Calculated properties

rhombohedral VRuCoSi3 [R3m], external pressure of 12 GPa by LDA -> density of states within about 0.2 eV of the Fermi level 0.699 states/eV per atom
Sr5Bi3N [I4/mcm], interstitial Ca by the study of a defect in DD-RSH-CAM (in r²SCAN+rVV10's lattice) -> defect's donor level by DD-RSH-CAM, below the conduction-band bottom 0.07 eV, defect's deepest level by DD-RSH-CAM, from the nearer band edge 0.32 eV
monoclinic MnSnI4 [C2/m] by r²SCAN+U+rVV10 -> formation energy -0.67 eV/atom
CuIn2AsS2 [I-4m2] by r²SCAN -> field gradient Vzz (Cu) 1.01 ×10²¹ V/m², field gradient's asymmetry (Cu) 0.00, quadrupole coupling size (Cu) 5.39 MHz, highest NQR line (Cu) 2.69 MHz, field gradient Vzz (In) 3.13 ×10²¹ V/m², field gradient's asymmetry (In) 0.94
tetragonal CeNi2Si2 [I4/mmm] by r²SCAN -> states at the Fermi level per eV per atom of its element (Ce 5d) 0.50, states at the Fermi level per eV per atom of its element (Ce 4f) 1.20, states at the Fermi level per eV per atom of its element (Ni 3d) 0.64, states at the Fermi level per eV per atom of its element (Si 3p) 0.28
cubic Sr2RuH6 [Fm-3m] by r²SCAN -> bulk over shear modulus 1.51, longitudinal sound speed 4.80 km/s, transverse sound speed 2.84 km/s, mean sound speed 3.15 km/s, Debye temperature 408 K, minimum lattice thermal conductivity 1.1 W/(m K)
orthorhombic CsSiB3O7 [Pna21] by r²SCAN (remark: signs depend on the cell's orientation) -> piezoelectric strain coefficient (d15) -5.3 pC/N, piezoelectric strain coefficient (d24) -0.8 pC/N, piezoelectric strain coefficient (d31) -0.6 pC/N, piezoelectric strain coefficient (d32) -0.3 pC/N, piezoelectric strain coefficient (d33) 1.1 pC/N
InGaN2 [Pmc21], holes by HSE06 + SOC -> highest power factor over relaxation time (with a coefficient of at least 100 microvolt per K, 300 K) 6.3 ×10¹⁰ W/(m K² s)
rhombohedral thorium(IV) nitride [R-3m] by HSE06 -> calculated least direct gap 2.83 eV
rhombohedral BaV6Se8 [R-3] by r²SCAN (remark: With all its spins parallel, the crystal lies 142 meV per spin above this order in r2SCAN, which is far more than in the model. So its spins don't follow the model, and none of these values can be relied on) -> magnon bandwidth 194 meV
cubic MnNiBi [F-43m] by r²SCAN -> volume 18.5 Å³/atom
trigonal HfNb3V8 [P3m1] by r²SCAN -> shear modulus 23.9 GPa, Young's modulus 68.9 GPa, Poisson ratio 0.44, density 7.82 g/cm³, hydrostatic bulk modulus 184 GPa, universal anisotropy index 0.28
CaAgGe [Pnma] by r²SCAN -> elastic constant (C11) 92.2 GPa, elastic constant (C12) 28.2 GPa, elastic constant (C13) 34.9 GPa, elastic constant (C22) 135 GPa, elastic constant (C23) 53.0 GPa, elastic constant (C33) 121 GPa
orthorhombic ordered Cs0.25Rb0.5Na0.25F [Imm2] by r²SCAN -> volume 21.6 Å³/atom
Ba2Ti3Se8 [C2/m] by r²SCAN+rVV10 -> distance to the next valence band 0.03 eV
NdAl3(BO3)4 [R32], at 300 K by r²SCAN -> lattice thermal conductivity 10 W/(m K), isotopically pure lattice thermal conductivity 10 W/(m K), lattice thermal conductivity in 100 nm grains 7.5 W/(m K), lattice thermal diffusivity 3.8 mm²/s, isochoric heat capacity 2.65 MJ/(m³ K), heat capacity weighted anharmonic linewidth percent of frequency 1.0
monoclinic Ba2Ag(BO3)2 [C2/m], at a temperature of 300 K by r²SCAN -> cubic forces at classical thermal displacements percent of harmonic 16, four phonon percent of heat carrying phonons scattering 11, tunnelling percent of conductivity 6
trigonal CdCu7O8 [P3m1], under biaxial strain of -0.5% in the (0001) plane by r²SCAN -> density of states within about 0.4 eV of the Fermi level 1.022 states/eV per atom, energy relative to the unstrained cell 0.289 meV/atom, mean in-plane stress, positive in tension -0.704 GPa
rhombohedral Y8P3S4 [R-3m] by r²SCAN -> density 4.48 g/cm³, energy above competing phases 16 meV/atom, cohesive energy 5.67 eV/atom, states at Fermi level 0.37 per eV per atom
triclinic C16H8N2 [P-1] by LDA -> mean electron effective mass 2.31 m_e
trigonal Fe2Ni7 [P-31m] by r²SCAN -> mean Bader basin volume (Fe) 10.3 Å³, mean Bader basin volume (Ni) 11.0 Å³
triclinic Mo3(P2O7)2 [P-1] by r²SCAN+U -> calculated band gap 3.22 eV
monoclinic Ca8In2Ge [C2/m] by r²SCAN -> states at the Fermi level per eV per atom of its element (Ca 3d) 0.34, states at the Fermi level per eV per atom of its element (In 5s) 0.014, states at the Fermi level per eV per atom of its element (In 5p) 0.16, states at the Fermi level per eV per atom of its element (Ge 4s) 0.018, states at the Fermi level per eV per atom of its element (Ge 4p) 0.14
triclinic C5H8ClN5O6 [P-1] by r²SCAN+rVV10 shifted to the HSE06 gap -> onset of direct absorption at 1 per μm 3.66 eV, calculated onset above band gap 0.00 eV, onset of direct absorption at 10 per μm 3.69 eV, direct absorption at 589 nm 0.00 per μm, efficiency of an ideal solar cell 0.5 μm thick by direct absorption 0.7 %